crystal & symmetry & theory & result \\
\hline
monoclinic Cs2SrPb2Se2S2 & C2/m & DFT (PBEsol) & unit cell volume (Z = 2) 604.0 Å³ \\
orthorhombic ZnSO4·7H2O & P212121 & BEEF-vdW & unit cell volume (Z = 4) 1026 Å³; volume per atom 9.500 Å³ \\
NiAs-type TiAs & - & rev-vdW-DF2 & unit cell volume 71.10 Å³; number of atoms in the cell 4 \\
NiCu & R-3m & DFT (r2SCAN) & conventional cell volume (hexagonal axes, Z = 6) 131.3 Å³ \\